Simulation summary

Y2CoNi4Sn3 in P-4m2 by GGA-PBEsol => density 7.835 g/cm³, mean distance to the nearest neighbour 2.594 Å, lattice constant a 4.114 Å, lattice constant c 10.37 Å, mean distance from the Sn site to its first shell of neighbours 2.472 Å
Cu$_6$ZnSi in P$\bar{6}$m2, #187 by r²SCAN => density 8.41 g/cm³, energy above competing phases 11 meV/atom, cohesive energy 3.76 eV/atom, states at Fermi level 0.29 per eV per atom
Sr$_5$CaO$_6$ in C2/m, #12 by r²SCAN => density 4.78 g/cm³, energy above competing phases 17 meV/atom, cohesive energy 5.34 eV/atom
CsZr$_8$Te$_9$ in P$\bar{6}$m2, #187 by r²SCAN => density 7.10 g/cm³, cohesive energy 4.74 eV/atom, states at Fermi level 0.28 per eV per atom